Calculated properties

1. InAlSe2 in Cm: r2SCAN+rVV10 volume 26.6 Å3/atom
2. AlF<sub>5</sub>Zn in #71: DFT-r2SCAN (remark: has imaginary modes) most imaginary phonon frequency -50 1/cm, frequency of the highest phonon mode 817 1/cm, zone-center wavenumber ν<sub>LO</sub> of the highest longitudinal mode 817 1/cm
3. Ca<sub>2</sub>MoO<sub>6</sub>Ta in #11, (10-1) surface plane: r2SCAN+U E<sub>ads</sub>(NH<sub>3</sub>) on a metal or metalloid ion -1.18 eV
4. PdPtAgZn in P4mm: DFT-r2SCAN C<sub>abs</sub>/V of a small sphere in water (400–700 nm) 20 μm²/μm³, C<sub>abs</sub>/V of a small sphere in water (700–1350 nm) 5.9 μm²/μm³
5. Sr3Zn2In4 in C2/m: DFT-r2SCAN (ρλ)_max (worst transport axis) 35.1 ×10⁻¹⁶ Ω m²
6. CrGaNiO<sub>4</sub> in #91: r2SCAN+U bulk/shear modulus ratio 2.39, P-wave velocity V<sub>P</sub> 7.63 km s⁻¹, shear-wave speed c<sub>s</sub> 3.96 km s⁻¹, v<sub>m</sub> 4.43 km s⁻¹, Debye temperature 610 K, minimum lattice contribution to the thermal conductivity 1.9 W/mK
7. BFKO<sub>4</sub>P in #9: DFT-r2SCAN largest electro-optic tensor element r<sub>ij</sub> 0.96 pm/V, largest product of the cubed refractive index and the Pockels coefficient 3.19 pm/V, maximum electro-optic figure of merit n³r/ε (ε along the field) 0.70 pm/V
8. diamond cubic elemental silicon in #227, B<sub>Si</sub>–B<sub>Si</sub> pair: DFT-r2SCAN transition level (2-/0) above E<sub>v</sub> 0.10 eV
9. Rb<sub>2</sub>S<sub>4</sub>SrTh in #10, V<sub>S</sub> center, lattice site 2m, reduced coordinates (0.26, 0, 0.7): r2SCAN+rVV10 with HSE06 band edges (remark: further charges may be stable) emission linewidth at room temperature for hole capture by the +1 charge state 0.47 eV
10. B<sub>2</sub>C<sub>2</sub>Mg in #59: DFT-r2SCAN density ρ 2.35 g/cm³, E<sub>compound</sub> − E<sub>competing</sub> phases 42 meV/atom, atomization energy per atom 6.04 eV/atom
11. CuLaO<sub>8</sub>W<sub>2</sub> in #2, (010) surface plane, O-terminated, with O beneath: DFT-r2SCAN calculated surface bandgap E<sub>g</sub> 1.50 eV
12. As<sub>2</sub>CaGaSi<sub>5</sub>Zn in #164, temperature: 300: DFT-r2SCAN c-axis lattice thermal conductivity at room temperature from the Boltzmann transport equation with r2SCAN 3.02 W/mK
13. rutile NiF2 in P42/mnm: r2SCAN+D3 bulk modulus B 129 GPa [measured: bulk modulus 119.75 GPa (298 K, isothermal)]
14. Mo<sub>3</sub>S<sub>5</sub>SnTe<sub>3</sub> in #156: r2SCAN+D3(BJ) (remark: doubtful) electronic density of states near the Fermi level (within about 0.4 eV) 0.189 states/eV per atom
15. N<sub>7</sub>Ti<sub>6</sub> in #8: DFT-r2SCAN bulk modulus B 256 GPa
16. Cd<sub>2</sub>P<sub>3</sub>SbSn<sub>2</sub> in #5, Al<sub>Sn</sub> center, growth conditions most conducive to defect formation: r2SCAN+rVV10 with HSE06 band edges E<sub>f</sub>(q = 0, E<sub>F</sub> = E<sub>VBM</sub>) 0.97 eV, E<sub>f</sub>(q = -1, E<sub>F</sub> = E<sub>VBM</sub>) 1.00 eV
17. interface between Sn(100) and SrF<sub>2</sub>(110) (fluorite structure): r2SCAN+rVV10 (remark: this method failed a lab check: a work of adhesion's change between two substrates) separation work 0.320 J/m², metal–substrate work of adhesion W<sub>a</sub> (not exceeding 2σ_metal) 0.325 J/m², Young's contact angle 117 °
18. C<sub>2</sub>H<sub>2</sub>K<sub>2</sub>N<sub>8</sub>O<sub>5</sub> in #52: r2SCAN+rVV10 electron effective mass along the c axis 2.2 m₀, effective mass of electrons along the crystallographic b axis 35 m₀
19. Al<sub>3</sub>Fe<sub>6</sub>MnV<sub>2</sub> in #71, (130) surface plane: DFT-r2SCAN (remark: may be polar) surface energy γ 2.49 J/m²
20. 1T-silicon ditelluride: r2SCAN+D3(BJ) lowest ω<sub>opt</sub>(Γ) (< 0 if imaginary) 82.99 1/cm
21. BaGaSnH in P3m1, B on Sn's site: r2SCAN with HSE06 band edges ZPL (e⁻ capture at q = 0) 0.59 eV, Franck-Condon shift d<sub>FC</sub> for capture of an electron by a center of charge 0 0.24 eV, mean phonon energy ħω for electron capture at q = 0 76 meV, classical barrier for nonradiative electron capture in the 0 charge state 0.13 eV, PL peak position for radiative electron capture by the 0 charge state 0.35 eV, emission FWHM at room temperature for electron capture in charge state 0 0.33 eV
22. MgRbS<sub>3</sub>Sm in #11, 3d core orbital of rubidium, reference: rubidium, in space group 229: DFT-r2SCAN VBM-referenced binding energy (BE) 109.38 eV, chemical shift of the core level -2.62 eV, initial-state core-level shift -3.74 eV, BE shift due to core-hole screening 1.13 eV
23. Ca<sub>3</sub>O<sub>7</sub>Sn<sub>2</sub> in #36: DFT-r2SCAN largest squared electromechanical coupling factor for thickness-shear vibration 0.9 %, maximum effective transverse piezoelectric coefficient e<sub>31</sub>,f 0.43 C/m2, maximum thin-film energy harvesting figure of merit 1.5 GPa
24. Ge<sub>2</sub>SeSnTe<sub>2</sub> in #164, +1% biaxial strain parallel to (11-20): DFT-r2SCAN volume 27.2 Å3/atom